Bi3SbSeTe5 (space group Cm) by PBEsol → unit cell volume (20 atoms) 644.8 Å³, volume per atom 32.24 Å³
BaSrSbI (space group R3m) by PBEsol → unit cell volume (hexagonal axes) 492.4 Å³, number of atoms in the cell 12
RbY(TeO3)2 (space group Pnma) by rVV10 → conventional cell volume (40 atoms) 720.4 Å³
MgHgSi2P4 (space group I-4) by r²SCAN → unit cell volume 335.8 Å³, number of formula units Z 2
PbSn3Te3Se (space group Amm2) by MACE-MPA-0 (machine-learned potential) → unit-cell volume 517.3 Å³, number of atoms in the cell 16, volume per atom 32.33 Å³
CdSnSTe (space group Pmm2) by TPSS → cell volume 113.8 Å³, number of formula units Z 1, volume per atom 28.44 Å³
Sr2Lu2O5 (space group P4/mmm) by PBEsol → cell volume (Z = 1) 141.7 Å³
ScIr3B2 (space group P6/mmm) by AM05 → unit cell volume 76.28 Å³, number of atoms in the cell 6